Q: What does PET-OMat-S+D3(BJ) (machine-learned potential) give for Ga5P2As2Sb [R3m, no. 160] (P = 6 GPa)?
A: The frequency of the lowest Γ-point optical mode (negative values denote imaginary frequencies) is 31.26 cm^-1.

Task: estimate the MACE-MPA-0 (machine-learned potential) result for SrBaSb2As2 [Pm, no. 6].
Answer: frequency of the lowest Γ-point optical mode (negative values denote imaginary frequencies) 45.66 cm^-1

Q: What does DFT-PBEsol give for BaPb2N2 [P-3m1]?
A: The frequency of the lowest Γ-point optical mode (negative values denote imaginary frequencies) is 44.94 cm^-1.

Task: estimate the r²SCAN+rVV10 result for tin bismuth sulfide (SnBi4S7) [P-3m1, no. 164] (+1.2% [11-20] uniaxial strain).
Answer: frequency of the lowest Γ-point optical mode (negative values denote imaginary frequencies) 15.96 cm^-1